Task: estimate the r2SCAN+rVV10 result for Sn₂CeNa₃Se₆ (No. 12).
Answer: electric field gradient (EFG) Vzz at tin nuclei -0.09 ×10²¹ V/m² and tin electric field gradient (EFG) asymmetry parameter 0.37

Task: estimate the r²SCAN result for BaRh (Pnma).
Answer: electric field gradient (EFG) Vzz at barium nuclei -7.90 ×10²¹ V/m², barium electric field gradient (EFG) asymmetry parameter 0.10, Ba quadrupolar coupling constant CQ (absolute value) 45.1 MHz, highest pure quadrupole resonance frequency of barium 22.6 MHz, electric field gradient (EFG) Vzz at rhodium nuclei 4.78 ×10²¹ V/m² and rhodium electric field gradient (EFG) asymmetry parameter 0.14

Q: What does r2SCAN+rVV10 give for AuNaTe (No. 194)?
A: The electric field gradient (EFG) Vzz at sodium nuclei is 0.14 ×10²¹ V/m², the sodium electric field gradient (EFG) asymmetry parameter is 0.00, the Na quadrupolar coupling constant CQ (absolute value) is 0.357 MHz, the highest pure quadrupole resonance frequency of sodium is 0.178 MHz, the electric field gradient (EFG) Vzz at tellurium nuclei is -41.4 ×10²¹ V/m² and the tellurium electric field gradient (EFG) asymmetry parameter is 0.00.

Q: What does r2SCAN+U give for RuCu₂BiO₆ (No. 15)?
A: The electric field gradient (EFG) Vzz at bismuth nuclei is -57.1 ×10²¹ V/m², the bismuth electric field gradient (EFG) asymmetry parameter is 0.72, the Bi quadrupolar coupling constant CQ (absolute value) is 583 MHz, the highest pure quadrupole resonance frequency of bismuth is 93.0 MHz, the electric field gradient (EFG) Vzz at copper nuclei is -14.3 ×10²¹ V/m² and the copper electric field gradient (EFG) asymmetry parameter is 0.48.